DFT results

PBEsol predicts that cubic potassium tantalum bismuth oxide K2TaBiO6 (space group Fm-3m) has a lowest optical-branch frequency at the BZ center (negative for an imaginary mode) of 67.55 cm^-1 and a signed birefringence (nε − nω) of 0.000.
N12 predicts that CdHgSeTe (space group Pm) has a lowest optical-branch frequency at the BZ center (negative for an imaginary mode) of 22.97 cm^-1.
PET-OMAD-S (machine-learned potential) gives tetragonal silver gallium tin sulfide AgGaSnS4 (space group I-4) a lowest optical-branch frequency at the BZ center (negative for an imaginary mode) of 56.53 cm^-1.
PBEsol predicts that A15 Ta3Sb has a lowest optical-branch frequency at the BZ center (negative for an imaginary mode) of 88.90 cm^-1.
r2SCAN predicts that YNi2GeP (space group I4mm) has a lowest optical-branch frequency at the BZ center (negative for an imaginary mode) of 113.4 cm^-1.
r2SCAN gives cubic barium lanthanum selenide BaLa2Se4 (space group Fd-3m) a lowest optical-branch frequency at the BZ center (negative for an imaginary mode) of 38.37 cm^-1, an orientationally averaged electronic relative permittivity εr,∞ of 4.863, a static refractive index n(0) averaged over directions of 2.205 and a signed birefringence (nε − nω) of 0.000.
HSE06 gives tetragonal Cu2InAuSn2 intermetallic (space group P-4m2) a lowest optical-branch frequency at the BZ center (negative for an imaginary mode) of 50.55 cm^-1.
HSE06 gives tetragonal BaMgPt2In intermetallic (space group I-4m2) a lowest optical-branch frequency at the BZ center (negative for an imaginary mode) of 81.11 cm^-1.
r2SCAN predicts that YRh2Sn (space group I4/mmm) has a lowest optical-branch frequency at the BZ center (negative for an imaginary mode) of 120.1 cm^-1.
MACE-MPA-0+D3(BJ) (machine-learned potential) predicts that orthorhombic Bi2S3 has a lowest optical-branch frequency at the BZ center (negative for an imaginary mode) of 15.85 cm^-1.
PBEsol predicts that monoclinic Be2Cd2Se3S (space group Cm) (in the unit cell of Be2Zn2Se3S) has a lowest optical-branch frequency at the BZ center (negative for an imaginary mode) of 22.70 cm^-1, an orientationally averaged electronic relative permittivity εr,∞ of 6.925 and a static refractive index n(0) averaged over directions of 2.631.
HSE06 gives hexagonal aluminum indium phosphide Al2InP3 (space group P6322) a lowest optical-branch frequency at the BZ center (negative for an imaginary mode) of -58.48 cm^-1.
PET-MAD-S 1.6 (machine-learned potential) gives tetragonal AgCdSn intermetallic (space group I4mm) a lowest optical-branch frequency at the BZ center (negative for an imaginary mode) of 23.85 cm^-1.
r2SCAN gives cubic rubidium sodium calcium fluoride Rb2NaCaF6 (space group Fm-3m) a lowest optical-branch frequency at the BZ center (negative for an imaginary mode) of -34.91 cm^-1.
MACE-MPA-0 (machine-learned potential) predicts that tetragonal PdPtNi2GeSi (space group P4mm) has a lowest optical-branch frequency at the BZ center (negative for an imaginary mode) of 84.15 cm^-1.
r2SCAN gives rhombohedral SrCaPt3Zn intermetallic (space group R3m) a lowest optical-branch frequency at the BZ center (negative for an imaginary mode) of 75.02 cm^-1.